With r²SCAN, we obtain for monoclinic SrMg2Ga2N4 in Cm a highest piezoelectric coupling k² for thickness-longitudinal vibration of 1.5 %, a maximum longitudinal piezoelectric strain coefficient of 5.2 pC/N, a largest e33 over all crystal orientations of 0.65 C/m², a max. clamped-film piezoelectric constant e31,f of 0.65 C/m², a g33,max of 36.7 mV m/N and a maximum energy harvesting figure of merit e31,f²/ε of 2.9 GPa.